Calculated properties

crystal & space group & functional & convex hull distance ΔE$_{hull}$ [meV per atom] & cohesive energy per atom [eV/atom] & ρ [g/cm^3] & E$_{form}$ (SOC) [eV/atom] \\
\hline
Tl2PdI4Br2 & C2/m & r²SCAN+rVV10 & 21 & 2.49 & 6.52 & -0.458 \\
PbIn$_{2}$ThTe$_{4}$ & P2/m, No. 10 & r²SCAN+rVV10 & 50 & 3.81 & 6.93 & -0.688 \\